First-principles data

formula	space group	system	theory	result
RaHgPo2	I4/mcm	-	r2SCAN+rVV10	formation energy from the elements -0.89 eV atom⁻¹
HfTi2B4	Immm	-	PET-OMAD	thermal pressure coefficient at 300 K from a machine-learning potential 4.25 MPa/K
KZnSb	P-6m2	-	HSE06	calculated minimum direct band gap 1.24 eV; density 3.90 g/cc; ΔE vs. competing phases 13 meV atom⁻¹
rock-salt boron phosphide	-	-	PET-OMat-S (machine-learned potential)	energy difference ΔE with respect to the zincblende phase 1034 meV atom⁻¹
VO2	Pbca	-	HSE06	net spin moment 0.33 Bohr magnetons per atom
ordered Si0.5Ge0.5	Pmma	-	HSEsol	calculated direct gap E_g,dir 1.110 eV
dibarium nitride	R-3m	strained +2.25% in shear between [11-20] and [0001]	PET-MAD-S 1.6 (machine-learned potential)	energy relative to the unstrained structure 0.182 meV atom⁻¹; shear stress 0.070 GPa
PdHg2	P4/mmm	-	PET-OMAD-S (machine-learned potential)	second-order elastic constant C44 32.68 GPa; polycrystalline Poisson's ratio ν (Hill average) 0.357; isotropic aggregate V_P 3.009 km/s; transverse wave speed c_T in a polycrystalline solid 1.418 km/s; θ_D from the mean sound velocity 170.7 K
BaGaPbH	P3m1	-	PBE	formation energy from the elements -0.43 eV atom⁻¹
Hg2WO4	C2/c	-	r2SCAN+D4	density 9.53 g/cc; ΔE vs. competing phases -24 meV atom⁻¹
CsBSe3	P21/c	-	r2SCAN	density 4.25 g/cc; ΔE vs. competing phases -8 meV atom⁻¹; cohesive energy 3.59 eV atom⁻¹
CsLiMn3O6	C2	-	PBE+U	calculated band-gap energy 1.61 eV